DFT results

Compound; Space group; Case; Theory; Result
BaAuTeF; P4/nmm; -; r2SCAN+rVV10; hole mass (in the ab plane) 0.40 m_e
TiNbCN(001); C2/m; 15.5 Å thick film; r2SCAN+rVV10; density of states within about 0.2 eV of the Fermi level 0.370 states/eV per atom